compound; symmetry; theory; result
AgZn8; C2/m; r2SCAN meta-GGA; "energy above hull 10 meV/atom; cohesive energy 1.64 eV/atom; states at Fermi level 0.21 per eV per atom; unenhanced Sommerfeld coefficient 4.41 mJ/(mol K²); density 8.10 g/cm³"
B6PdSc2; Pbam; r2SCAN meta-GGA; "energy above hull 18 meV/atom; cohesive energy 6.11 eV/atom; states at Fermi level 0.30 per eV per atom; unenhanced Sommerfeld coefficient 6.39 mJ/(mol K²); density 4.93 g/cm³"
Fe3Ir; R-3m; r2SCAN meta-GGA; "energy above hull 57 meV/atom; cohesive energy 5.39 eV/atom; states at Fermi level 0.39 per eV per atom; unenhanced Sommerfeld coefficient 3.68 mJ/(mol K²); density 11.65 g/cm³; formation energy with spin-orbit coupling -0.107 eV/atom"
BiCsN; C2/m; r2SCAN+rVV10; "energy above hull 29 meV/atom; cohesive energy 3.05 eV/atom; states at Fermi level 0.34 per eV per atom; unenhanced Sommerfeld coefficient 2.43 mJ/(mol K²); density 5.71 g/cm³; formation energy with spin-orbit coupling -0.366 eV/atom"
Ir2PdTi3; P4/mmm; r2SCAN meta-GGA; "energy above hull 19 meV/atom; cohesive energy 6.22 eV/atom; states at Fermi level 0.77 per eV per atom; unenhanced Sommerfeld coefficient 10.92 mJ/(mol K²); density 11.6 g/cm³; formation energy with spin-orbit coupling -0.812 eV/atom"
MnRh4Sn3Sr2; P-4m2; r2SCAN meta-GGA; "energy above hull 28 meV/atom; cohesive energy 4.47 eV/atom; states at Fermi level 0.43 per eV per atom; unenhanced Sommerfeld coefficient 10.2 mJ/(mol K²); density 7.70 g/cm³; formation energy with spin-orbit coupling -0.627 eV/atom"
Ti4Ni3Ir; R-3m; r2SCAN meta-GGA; "energy above hull 43 meV/atom; cohesive energy 5.49 eV/atom; states at Fermi level 1.06 per eV per atom; unenhanced Sommerfeld coefficient 20.00 mJ/(mol K²); density 8.43 g/cm³; formation energy with spin-orbit coupling -0.517 eV/atom"
GaRuY2; P4/mmm; r2SCAN meta-GGA; "energy above hull 83 meV/atom; cohesive energy 4.83 eV/atom; states at Fermi level 0.43 per eV per atom; unenhanced Sommerfeld coefficient 4.08 mJ/(mol K²); density 6.87 g/cm³"
Na3PoS2; Ibam; r2SCAN+rVV10; "energy above hull 35 meV/atom; cohesive energy 2.97 eV/atom; states at Fermi level 0.38 per eV per atom; unenhanced Sommerfeld coefficient 5.34 mJ/(mol K²); density 3.83 g/cm³; formation energy with spin-orbit coupling -0.974 eV/atom"
GeNb2V3; R-3m; r2SCAN meta-GGA; "energy above hull 30 meV/atom; cohesive energy 5.40 eV/atom; states at Fermi level 0.92 per eV per atom; unenhanced Sommerfeld coefficient 13.02 mJ/(mol K²); density 7.59 g/cm³"
Ca3Ga2Sn2; Immm; r2SCAN meta-GGA; "energy above hull 10 meV/atom; cohesive energy 3.31 eV/atom; states at Fermi level 0.25 per eV per atom; unenhanced Sommerfeld coefficient 4.20 mJ/(mol K²); density 4.32 g/cm³; formation energy with spin-orbit coupling -0.677 eV/atom"
MoNbZr; I4mm; r2SCAN meta-GGA; "energy above hull 67 meV/atom; cohesive energy 5.94 eV/atom; states at Fermi level 1.18 per eV per atom; unenhanced Sommerfeld coefficient 8.34 mJ/(mol K²); density 8.32 g/cm³"